Simulation summary

## Ba2NiZn6 (P-3m1)
r2SCAN meta-GGA results
quadrupole coupling size (Ni): 1.12 MHz
highest NQR line (Ni): 0.562 MHz
field gradient Vzz (Zn): -4.66 ×10²¹ V/m²
field gradient's asymmetry (Zn): 0.39
quadrupole coupling size (Zn): 13.7 MHz
highest NQR line (Zn): 4.00 MHz

## Ba2Pd6InP (R-3m)
r2SCAN meta-GGA results
quadrupole coupling size (In): 538 MHz
highest NQR line (In): 89.7 MHz
field gradient Vzz (P): 2.42 ×10²¹ V/m²
field gradient's asymmetry (P): 0.00